| compound | symmetry | case | method | remark | result | lab value |
|---|---|---|---|---|---|---|
| I4/mmm NbPd3(112) on Pm-3m ScPt3(111) | - | - | r2SCAN+rVV10 | - | interfacial work of separation 4.49 J/m²; minimum interfacial distance 2.68 Å; work function difference (NbPd3 minus ScPt3) -0.03 eV | - |
| monoclinic Li2Ti6O13 | C2/m, #12 | conduction-band electrons | r2SCAN+SOC | The electrons are so heavy that they may hop rather than move in bands, which the calculation assumes | (S²σ/τ)_max at T = 300 K 9.8 ×10¹⁰ W/(m K² s); (S²σ/τ)_max at T = 600 K 12 ×10¹⁰ W/(m K² s); (S²σ/τ)_max at T = 900 K 14 ×10¹⁰ W/(m K² s) | - |
| Y4Te3Se4 | C2/m | - | r2SCAN+rVV10 | - | theoretical smallest direct gap 1.73 eV; theoretical band gap with SOC 1.51 eV | - |
| monoclinic Mg3Se2S | Cc, #9 | - | r2SCAN | - | enthalpy of formation -1.52 eV atom⁻¹ | - |
| Zn2NiCu | P4/mmm | - | r2SCAN+rVV10 | - | V/N 11.9 Å3/atom | - |
| monoclinic Ce4Mg7Ge6 | C2/m, #12 | - | r2SCAN | - | shortest Mg–Ge bond length 2.61 Å; shortest Ce–Ge bond length 3.12 Å | - |
| cubic RhAsSe | P213, #198 | -0.75% biaxial strain in the (111) plane | HSE06 | - | theoretical direct gap Eg,dir 1.955 eV | - |
| monoclinic V10Ru | C2/m, #12 | -2% biaxial strain in the (001) plane | r2SCAN | - | theoretical band gap 0.00 eV | - |
| La6Y5Sc | Immm | - | r2SCAN | - | La 5d PDOS per atom integrated over occupied states 2.5; La 5d-band center vs. EF (occupied states) -0.90 eV; La 4f PDOS per atom integrated over occupied states 0.1; Y 4d PDOS per atom integrated over occupied states 1.9; Y 4d-band center vs. EF (occupied states) -0.79 eV | - |
| orthorhombic IrPTe | Pca21, #29 | - | HSE06 | - | theoretical direct gap Eg,dir 2.148 eV | - |
| trigonal BaFeIrO6 | P312, #149 | - | r2SCAN+U | may be too low, without LO-TO splitting | phonon cutoff frequency 710 cm-1 | - |
| trigonal Na2NiTeO6 | P-31c, #163 | - | HSE06 | - | theoretical smallest direct gap 3.29 eV; theoretical band gap with SOC 3.26 eV | - |
| antiperovskite Gd3AlC | - | - | SevenNet-0 (machine-learned potential) | without LO-TO splitting | top zone-centre optical mode 376 cm-1 | - |
| orthorhombic Y4PdSe3 | Cmmm, #65 | - | r2SCAN | - | σ_abs/V for a small spherical nanoparticle in water at λ = 400–700 nm 23 μm²/μm³; σ_abs/V for a small spherical nanoparticle in water at λ = 700–1350 nm 14 μm²/μm³ | - |
| monoclinic Rb6H5I | C2/m, #12 | - | r2SCAN+rVV10 | - | average electron effective mass 1.60 m_e | - |
| Si | Ia-3 | +5.4% shear strain between [001] and [110] | spline MEAM (force field) | - | ΔE vs. the undeformed cell 14.03 meV/atom; stress in shear 4.412 GPa | - |
| orthorhombic W2CoIr5 | Amm2, #38 | - | r2SCAN | - | B0 347 GPa | - |
| cubic VW | Fd-3m, #227 | +1.5% biaxial strain in the (111) plane | HSE06 | - | lowest zone-centre optic mode frequency (negative when imaginary) 192.0 cm-1 | - |
| Pa2Co6B | Fm-3m | - | r2SCAN | - | theoretical density 12.16 g/cc; ΔE vs. competing phases 15 meV/atom; E_coh per atom 5.52 eV atom⁻¹; electronic density of states at the Fermi level N(EF) 0.56 per eV per atom | - |
| monoclinic C3H3N3O2 | P21/c, #14 | - | r2SCAN+rVV10 | without LO-TO splitting | top zone-centre optical mode 3278 cm-1 | - |
| triclinic RbKSnS3 | P-1, #2 | - | r2SCAN+rVV10 | - | average partial charge on rubidium by Bader partitioning 0.83 e; average partial charge on potassium by Bader partitioning 0.83 e; average partial charge on tin by Bader partitioning 1.55 e; average partial charge on sulfur by Bader partitioning -1.07 e | - |
| rhombohedral AlBAs2 (11-20) | R3m, #160 | 9.2 Å film | HISS | - | theoretical band gap 1.40 eV | - |
| tetragonal WPd2 | I4/mmm, #139 | - | PET-OMAD-S (machine-learned potential) | - | V/N 14.8 Å3/atom | - |
| hexagonal NiO2 | P63mc, #186 | -1.5% biaxial strain in the (0001) plane | vdW-DF-cx | doubtful: it relaxed to a cell whose proportions differ from the given one's by over 8% | lowest zone-centre optic mode frequency (negative when imaginary) 51.47 cm-1 | - |
| trigonal Ca2(CN2)F2 | P-3m1, #164 | - | r2SCAN | - | B0 81 GPa | - |
| PrCuAl3 | I4mm | - | r2SCAN | - | √⟨u²⟩ per Cartesian component for Pr at 298 K 0.073 Å; √⟨u²⟩ per Cartesian component for Cu at 298 K 0.086 Å; √⟨u²⟩ per Cartesian component for Al at 298 K 0.085 Å | - |
| Cd(CH4N2S)2(SCN)2·2H2O | P-1 | F on O's site, in equilibrium with the phases into which the crystal would decompose | r2SCAN+rVV10 with HSE06 band edges | - | formation energy (charge +1, Fermi level at VBM) -0.30 eV; formation energy (charge -1, Fermi level at VBM) 4.38 eV | - |
| rhombohedral Sc3InS6 | R3, #146 | - | r2SCAN | signs depend on the cell's orientation | electro-optic tensor element r33 0.99 pm/V; electro-optic tensor element r51 0.82 pm/V; electro-optic tensor element r22 -0.52 pm/V; electro-optic tensor element r11 0.44 pm/V; electro-optic tensor element r41 0.13 pm/V; electro-optic tensor element r13 -0.04 pm/V | - |
| monoclinic W2O3I4 | P2/m, #10 | - | HSE06 | - | maximum absolute site-projected moment within W spheres 0.40 μ_B | - |
| Pd3Se2 | R32 | (10-11) surface, ending in PdSe over Pd | r2SCAN | - | outward displacement of the outermost Pd atoms relative to the slab centre -0.13 Å; outward displacement of the outermost Se atoms relative to the slab centre 0.03 Å | - |
| orthorhombic CsSnI3 | Pnma, #62 | on the r2SCAN+rVV10 structure | DD-RSH-CAM with spin-orbit coupling | it relaxed far from the starting structure | theoretical smallest direct gap 0.97 eV | - |
| monoclinic InSe | - | - | HSE06 | - | theoretical smallest direct gap 1.86 eV; theoretical band gap with SOC 1.58 eV | InSe (hexagonal layered): smallest direct gap 1.4 eV; InSe (phase not stated): band gap 1.2 eV |